DFT results

formula, space group, system, theory, remark, result
hexagonal InN (11-20)/orthorhombic SiSe2 (010), -, -, r2SCAN+rVV10 with HSE06 band edges, -, valence offset (film less substrate) 0.99 eV; conduction offset (film less substrate) -0.99 eV
As3P, Cmcm, -, r2SCAN, -, permittivity at 633 nm (ε1) 6.3; permittivity at 633 nm (ε2) 22
Sn2HfCl8, C2/m, -, HSE06+BSE, -, binding energy of the lowest direct exciton 0.699 eV; energy of the lowest bright exciton 3.220 eV; refractive index at 589 nm with excitons 2.341
ZrSeS, P3m1, -, optB86b-vdW, -, volume 23.8 Å³ per atom
Mg2B2O5, P21/c, -, r2SCAN, -, elastic constant (C11) 240 GPa; elastic constant (C12) 72.0 GPa; elastic constant (C13) 105 GPa; elastic constant (C22) 181 GPa; elastic constant (C23) 63.5 GPa; elastic constant (C33) 310 GPa
YAg4Au, F-43m, -, r2SCAN, -, plasma frequency 3.86 eV; rms Fermi velocity 4.43 ×10⁵ m/s; resistivity times mean free path 17.1 ×10⁻¹⁶ Ω m²
germanium(IV) oxide, Ama2, -, r2SCAN, -, largest longitudinal e 0.23 C/m²; largest longitudinal d 5.7 pC/N; largest shear d 12.6 pC/N; size of hydrostatic d 0.4 pC/N; largest longitudinal g 123 mV m/N; largest thickness coupling k2 2.1 %
CuAuSeS3, P2_1/m, -, r2SCAN + SOC, -, valence spin splitting 0.00 meV; valence spin splitting coefficient α 0.00 eV Å; conduction spin splitting 0.00 meV; conduction spin splitting coefficient α 0.00 eV Å
Bi3CuS5, C2/m, holes, r2SCAN + SOC, "The undoped crystal's own electrons and holes change the coefficient by 10 μV/K or more up to 10¹⁹ per cm³ at 300 K, up to 10²⁰ at 600 K and up to 10²⁰ at 900 K, and the second set's often at heavier doping and lower temperature too. Those values, of which some even have their sign reversed, hang on the gap, and on giving electrons and holes the same relaxation time. r2SCAN usually makes a gap too narrow. HSE06 gives these bands a gap of 0.38 eV", Seebeck coefficient at 600 K (doping 1e+18 per cm³) -7 μV/K; Seebeck coefficient at 600 K (doping 1e+19 per cm³) 21 μV/K; Seebeck coefficient at 600 K (doping 1e+20 per cm³) 190 μV/K; Seebeck coefficient at 600 K (doping 1e+21 per cm³) 101 μV/K
Sr8In, I4/mmm, -, r2SCAN, -, states at the Fermi level 0.78 per eV per atom
La2AsN, P2_1/m, -, r2SCAN, -, calculated band gap 0.53 eV
LaCu2GaSi, I4mm, -, r2SCAN, -, interband ε2 (3 eV) 12; interband ε2 (5 eV) 9.5
AgHfVO5, C2/c, -, r2SCAN, -, energy above hull 33 meV/atom; cohesive energy 6.07 eV/atom; density 6.08 g/cm³; formation energy with spin-orbit coupling -2.551 eV/atom
ZrMoB2, Amm2, -, r2SCAN, "metallic, and in good metals electrons carry most of the heat", bulk over shear modulus 1.34; longitudinal sound speed 8.04 km/s; transverse sound speed 4.92 km/s; mean sound speed 5.43 km/s; Debye temperature 712 K; minimum lattice thermal conductivity 1.9 W/(m K)
Cu3Mn3S8, R-3m, -, HSE06, -, calculated gap of one spin 1.51 eV
Rb3Na2US6, C2/m, -, r2SCAN+rVV10, -, states at the Fermi level per eV per atom of its element (U 6d) 0.012; states at the Fermi level per eV per atom of its element (U 5f) 0.053; states at the Fermi level per eV per atom of its element (S 3p) 1.53
film of cubic LaPd3 (110) on monoclinic TiS3 (001), -, -, r2SCAN+rVV10, -, shortest distance across 2.36 Å; interface dipole -1.50 eV
BaPd2Au10, Fmmm, -, r2SCAN, -, volume 19.2 Å³ per atom
Cd3HgSn4S4, Cm, -, PET-OMat-S (machine-learned potential), -, formation energy -0.20 eV per atom
Fe4RhPd, F-43m, -, r2SCAN, -, interband ε2 (0.5 eV) 45; interband ε2 (0.75 eV) 29; interband ε2 (1 eV) 33; interband ε2 (1.25 eV) 25; interband ε2 (1.5 eV) 28; interband ε2 (2 eV) 25
Cu2Ga2SeS3, C2, -, r2SCAN, -, electronic permittivity 7.87; ionic permittivity 2.39; refractive index 2.81; birefringence 0.028; reflectance below the gap 0.225; electronic polarisability 25.7 Å³ per formula unit
Zr3TaMn8, Cm, -, r2SCAN, -, volume 16.0 Å³ per atom
ScMgIn, P6_3/mmc, -, r2SCAN with the coupling to phonons, -, "Sommerfeld coefficient γ in r2SCAN, with any correction for spin-orbit coupling 1.43 mJ/(mol K²)"
Sr2LaZn3, Cmmm, -, r2SCAN, -, unscreened plasma energy of free electrons 3.21 eV; least unscreened plasma energy over polarisations 2.22 eV; lowest plasmon 11.24 eV; plasmonic quality −ε1/ε2 at 633 nm 0.44; sunlight absorbed by an opaque piece 36 %; daylight through a 10 nm film 31 %